DFT results

formula, symmetry, method, result
CoTiAl, "I4mm, no. 107", PBEsol, unit-cell volume (6 atoms) 79.50 Å³
V, Im-3m, r2SCAN, unit-cell volume 26.55 Å³; number of atoms in the cell 2
LiPb2YSe4, P2/m, r2SCAN+rVV10, unit-cell volume (8 atoms) 207.9 Å³; volume per atom 25.99 Å³
Au7In3, P-1, r2SCAN, unit-cell volume 197.8 Å³; number of atoms in the cell 10
Hf3SeS5, "P31m, no. 157", PBE+D3(BJ), unit-cell volume (9 atoms) 198.5 Å³
ZnLuAlSeTe3, "P1, no. 1", PBEsol, unit-cell volume (7 atoms) 218.4 Å³
ZnAlAsSe, "R3m, no. 160", r2SCAN, unit-cell volume (hexagonal axes) 273.5 Å³; number of formula units Z 3; volume per atom 22.79 Å³
Al2NP, "P3m1, no. 156", PET-OMat-S (machine-learned potential), unit-cell volume (4 atoms) 60.98 Å³; volume per atom 15.24 Å³
BTe, "P-3m1, no. 164", rVV10, unit-cell volume 86.53 Å³; number of formula units Z 2; volume per atom 21.63 Å³
LiMnPO4, "Pnma, no. 62", r2SCAN+U, unit-cell volume (28 atoms) 301.3 Å³; volume per atom 10.76 Å³
Ga4PAs2Sb, "P-42m, no. 111", LDA, unit-cell volume 183.9 Å³; number of formula units Z 1; volume per atom 22.99 Å³
Fe5Pb, Cmmm, r2SCAN, unit-cell volume 167.3 Å³; number of formula units Z 2
InGaAlP3, "Pmm2, no. 25", PET-OMat-S (machine-learned potential), unit-cell volume 271.2 Å³; number of atoms in the cell 12
BaCaSi, P4/nmm, optB86b-vdW, unit-cell volume (6 atoms) 195.5 Å³
Ta2Mo4CN5, "P3m1, no. 156", PET-OMat-S (machine-learned potential), unit-cell volume 125.3 Å³; number of formula units Z 1
MgCuIn, F-43m, r2SCAN, unit-cell volume (12 atoms) 239.6 Å³
Na6SnWO8, "P2, no. 3", PBEsol, unit-cell volume (16 atoms) 196.1 Å³
Mo3GaB3, "Cmcm, no. 63", r2SCAN, unit-cell volume 303.8 Å³; number of atoms in the cell 28; volume per atom 10.85 Å³
CsNiMoCl6, P-6m2, r2SCAN+U+rVV10, unit-cell volume (Z = 2) 534.6 Å³; volume per atom 29.70 Å³
HfZr3Re6Zn2, "P3m1, no. 156", r2SCAN, unit-cell volume (12 atoms) 203.3 Å³; volume per atom 16.94 Å³
LaScO3, "P-6m2, no. 187", PET-OMat-S (machine-learned potential), unit-cell volume (5 atoms) 94.27 Å³; volume per atom 18.85 Å³
In2Si2O7, "P21/c, no. 14", SevenNet-0 (machine-learned potential), unit-cell volume 271.1 Å³; number of formula units Z 2
Sc4Bi3Te, "Cmmm, no. 65", r2SCAN+rVV10, unit-cell volume 421.8 Å³; number of formula units Z 2
CrV2CN2, Fmmm, PET-OMat-S (machine-learned potential), unit-cell volume 210.0 Å³; number of atoms in the cell 24
SrCaPt3O8, "R3m, no. 160", SevenNet-0 (machine-learned potential), unit-cell volume (hexagonal axes) 553.2 Å³; number of formula units Z 3
CsHf10Te4, "P4/mmm, no. 123", r2SCAN+rVV10, unit-cell volume 414.4 Å³; number of formula units Z 1
UNbO5, "P21/c, no. 14", r2SCAN, unit-cell volume (Z = 4) 444.9 Å³; volume per atom 15.89 Å³
AgCu2Al, "F-43m, no. 216", PBEsol, unit-cell volume (Z = 4) 215.5 Å³
MnSn3, "P-1, no. 2", r2SCAN, unit-cell volume 193.5 Å³; number of atoms in the cell 8
Ge5C3, "P-43m, no. 215", PBE, unit-cell volume (8 atoms) 118.4 Å³
ordered Si0.5Ge0.5, "P-3m1, no. 164", PBEsol, unit-cell volume 85.06 Å³; number of atoms in the cell 4; volume per atom 21.27 Å³
ordered In0.25Ga0.75P, "R3m, no. 160", PET-OMat-S (machine-learned potential), unit-cell volume (hexagonal axes) 533.5 Å³; number of atoms in the cell 24